Computed values

Ag4Zn2Al [Cmmm], In atom occupying an Al lattice site (In_Al), sublattice concentration 1/4
functional: hybrid DFT (HSE06)
energy of substitution: 0.16 eV

RbRhNpSe3 [P21/m]
functional: r2SCAN+rVV10
band center ε_5f − E_F of occupied Np states: -0.76 eV
n(Se 4p) per atom summed over filled states: 4.5
band center ε_4p − E_F of occupied Se states: -3.08 eV

Cr2S2BrCl [Pmm2]
functional: r2SCAN+rVV10
Curie temperature: 180 K
mean-field estimate of the ordering temperature: 323 K
Weiss temperature: 323 K
energy width of the spin-wave spectrum: 80 meV

Ag3NbTe4 [P-43m]
functional: r2SCAN+rVV10
remark: without LO-TO splitting
highest phonon wavenumber at q = 0 (without LO–TO splitting): 234 cm⁻¹

Sc6MnCo2 [Immm]
functional: DFT (r2SCAN)
Bader volume averaged over Sc sites: 14.8 Å^3
Bader volume averaged over Mn sites: 34.8 Å^3
Bader volume averaged over Co sites: 27.3 Å^3

orthorhombic Bi2S3, vanadium atom occupying a Bi lattice site, 4c lattice site at (0.01, 0.25, 0.17) in reduced coordinates
functional: r2SCAN+rVV10 with HSE06 band edges
number of singly occupied orbitals in the +2 charge state: 0.00
number of singly occupied orbitals in the +1 charge state: 1
number of singly occupied orbitals in the 0 charge state: 2
number of singly occupied orbitals in the -1 charge state: 3

LaCe2CuN4 [Cmcm]
functional: DFT (r2SCAN)
VB1–VB2 splitting: 0.00 eV

TlTeH [P-1]
functional: DFT-LDA
lowest zone-center optical phonon frequency (negative if imaginary): 25.36 cm⁻¹

Cr5B3 [I4/mcm], T = 300 K
functional: DFT (r2SCAN)
remark: metallic, and in good metals electrons carry most of the heat; the lattice part leaves out scattering by electrons, so may be too high
phononic part of the thermal conductivity for heat flow along the crystallographic a axis: 58 W m-1 K-1
b-direction phonon thermal conductivity k_ph: 58 W m-1 K-1
phonon thermal conductivity parallel to c: 44 W m-1 K-1
expt.: thermal conductivity = 15.8 W/(m K) (Cr5B3 type), thermal conductivity = 15.8 W/(m K) (293 K)

Mn6FeCo [P4/mmm]
functional: DFT (r2SCAN)
percentage change in lattice constant a for a volume change of 1%: 0.34
percentage change in lattice constant c for a volume change of 1%: 0.32

Ca4Rh4SnSi2GeN4 [Pm]
functional: r2SCAN+D3(BJ)
average volume per atom: 16.4 Å³ per atom

SnPbSi [P3m1], on the lattice of SnGeSi
functional: DFT (PBEsol)
N(E) within ~0.2 eV of E_F: 0.193 states/eV per atom

Sc2Te3 [P-1]
functional: r2SCAN+rVV10
stiffness matrix element C44: 30.6 GPa
stiffness matrix element C55: 30.2 GPa
stiffness matrix element C66: 29.1 GPa
stiffness matrix element C14: -0.5 GPa
stiffness matrix element C15: 1.6 GPa
stiffness matrix element C16: 0.5 GPa

Ba2NbMoO6 [R-3m]
functional: hybrid DFT (HSE06)
formation energy per atom: -2.73 eV/atom

tusionite (MnSn(BO3)2), (01-12)-oriented surface, terminated by half a plane of O, with half a plane of B2O2, half a plane of O and MnSn beneath
functional: r2SCAN+U
displacement of surface oxygen atoms away from the middle of the slab: -1.85 Å

C11H12ClN3S2 [P-1]
functional: r2SCAN+rVV10
Pugh's ductility index (B/G): 2.66
P-wave velocity V_P: 3.51 km s⁻¹
transverse acoustic velocity: 1.76 km s⁻¹
average sound velocity: 1.97 km s⁻¹
Debye temperature: 267 K
κ_min: 0.81 W m-1 K-1

Ca5Mg2Ni2 [Cmce]
functional: DFT (r2SCAN)
colour parameter L*: 81
CIE a*: 3
CIE 1976 b* coordinate: 3
metric chroma C*_ab: 4

Y6FePd2 [P21/c]
functional: DFT (r2SCAN)
d_NN(Y–Fe): 2.63 Å
d_NN(Y–Pd): 2.86 Å

Y6PdTe2 [P-62m]
functional: r2SCAN+rVV10
d_NN(Y–Pd): 2.87 Å
d_NN(Y–Te): 3.23 Å

ZrNi4Ir [F-43m]
functional: DFT (r2SCAN)
Bader volume averaged over Zr sites: 11.9 Å^3
Bader volume averaged over Ni sites: 11.1 Å^3
Bader volume averaged over Ir sites: 19.1 Å^3

Na4VO4 [P-1]
functional: r2SCAN+U
formation energy per atom: -2.05 eV/atom

Cs3SrCu2(SCN)7 [I-42m]
functional: DFT (r2SCAN)
effective hole mass parallel to the ab plane: 8.4 m_0

ZrO2, Cl diffusing interstitially, tetragonal, singly negative
functional: RPA+ on HSE06's orbitals
remark: The r2SCAN search in the smaller supercell gave a path whose top lies 0.7 eV above this path's highest saddle in that same cell; With this defect the whole of the smaller supercell can distort from the tetragonal structure, and fall in r2SCAN by 1.8 eV; The lowest form's or the saddle's largest moves, in the smaller cell and then in HSE06, add up to over 0.8 Å, so HSE06's value is less sure; r2SCAN's value in the smaller cell, where this and the later corrections are taken, differs from the larger cell's by 0.20 eV; this method missed its lab check
migration barrier in the (0 0 1) plane: 0.99 eV

Fr4ZnP2 [R-3m], lattice parameters set to Fr4CdP2 values
functional: DFT (PBEsol)
G_H: 6.03 GPa
VRH-averaged elastic modulus E: 15.33 GPa
elastic stiffness constant C11: 20.78 GPa
elastic stiffness constant C12: 8.67 GPa
elastic stiffness constant C13: 4.61 GPa

Pa2ZrSe6 [C2/m]
functional: r2SCAN+rVV10
magnetic moment: 0.00 Bohr magnetons per atom

Ti2Pd3Au3 [R32]
functional: DFT (r2SCAN)
imaginary dielectric function ε_2 (interband only) at 0.5 eV: 10
imaginary dielectric function ε_2 (interband only) at 0.75 eV: 2.4
imaginary dielectric function ε_2 (interband only) at 1 eV: 9.9
imaginary dielectric function ε_2 (interband only) at 1.25 eV: 29
imaginary dielectric function ε_2 (interband only) at 1.5 eV: 35
imaginary dielectric function ε_2 (interband only) at 2 eV: 18

MnSi2 [I4/mcm]
functional: hybrid DFT (HSE06)
lowest zone-center optical phonon frequency (negative if imaginary): -62.20 cm⁻¹

BF2 [P21/c]
functional: HSE06+BSE
binding energy E_b of the lowest-energy direct exciton: 3.587 eV
lowest bright exciton energy: 3.256 eV
index of refraction at 589 nm (excitons included): 1.481

Li3MnO4 [Pmn21], T = 600 K
functional: r2SCAN+U
lattice heat conductivity: 6.8 W m-1 K-1
κ_lat without phonon-isotope scattering: 6.8 W m-1 K-1
κ_lat (grain size 100 nm): 5.5 W m-1 K-1
thermal diffusivity due to phonons: 1.9 mm²/s
volumetric specific heat at constant volume: 3.64 MJ/(m³ K)
heat-capacity-weighted relative anharmonic linewidth (% of phonon frequency): 4.0

ScGa3Se2Te4 [R3m], lattice parameters set to ScSb3Se2Te4 values
functional: rVV10
N(E) within ~0.2 eV of E_F: 0.522 states/eV per atom

HfPd3In2 [Cmmm]
functional: DFT (r2SCAN)
stiffness matrix element C11: 214 GPa
stiffness matrix element C12: 82.0 GPa
stiffness matrix element C13: 112 GPa
stiffness matrix element C22: 205 GPa
stiffness matrix element C23: 108 GPa
stiffness matrix element C33: 166 GPa

Gd2W2O9 [P21/c]
functional: DFT (r2SCAN)
O rms displacement from equilibrium along a, ⟨u_a²⟩^(1/2), at 298 K: 0.081 Å
rms displacement of O along the b axis at 298 K: 0.081 Å
square root of the c-axis mean-square displacement (MSD) of O at 298 K: 0.085 Å